Simulation summary

## Co4Y5 (space group No. 12)
DFT (r2SCAN) results
Co–Co nearest-neighbor distance: 2.22 Å
first-neighbor distance r(Y–Co): 2.82 Å

## cubic SrTiO3 (space group Pm-3m)
DFT-PBEsol results
computed direct band gap: 2.193 eV
measured: smallest direct gap 3.75 eV (cubic perovskite, Γ-Γ)

## Pt3V on a-Al2O3
DFT (r2SCAN) results
remark: a learned potential made the glass; this method failed a lab check: effective work function on HfO₂
WF_eff: 4.83 eV

## CdSnAsSb (space group R3m), +3% uniaxial strain along [0001]
PET-OMat-S (machine-learned potential) results
remark: without LO-TO splitting
highest phonon wavenumber at q = 0 (without LO–TO splitting): 203 cm-1

## Ga2In3P4Sb (space group No. 8)
DFT (r2SCAN) results
electron band mass: 0.07 m_e

## CrTlCsO4 (space group No. 11)
DFT (r2SCAN) results
formation energy per atom: -1.85 eV/atom

## SnBa5S6 (space group No. 12), (100)-plane biaxial strain: -3%
AK13 results
computed band gap E_g: 3.31 eV

## HfYF7 (space group No. 4), electron carriers
HSE06 with spin–orbit coupling results
thermopower S with 1e+18 carriers/cm³ at 300 K: -621 μV/K
thermopower S with 1e+19 carriers/cm³ at 300 K: -424 μV/K
thermopower S with 1e+20 carriers/cm³ at 300 K: -232 μV/K
thermopower S with 1e+21 carriers/cm³ at 300 K: -82 μV/K